Computed values

| compound | functional | remark | high-frequency relative permittivity (ε$_∞$) | ε$_{static}$ |
|---|---|---|---|---|
| amorphous Al89Ba11 oxynitride with 43% N | r²SCAN+rVV10 | a learned potential made the glass | 3.55 | 10.2 |